We ran r²SCAN, with independent particles on TaMnP (tantalum manganese phosphide) (space group Pnma, no. 62) and found that its k (film, λ = 193 nm) is 2.06 and its film RI at 193 nm is 2.36.

We ran r²SCAN, with independent particles on In$_{3}$GaBi$_{4}$ intermetallic (space group P$\bar{4}$3m, no. 215) and found that its k (film, λ = 193 nm) is 1.98 and its film RI at 193 nm is 0.63.

We ran r²SCAN+rVV10, with independent particles on MgSnSb2 (space group I41/amd) and found that its k (film, λ = 193 nm) is 2.21 and its film RI at 193 nm is 0.92.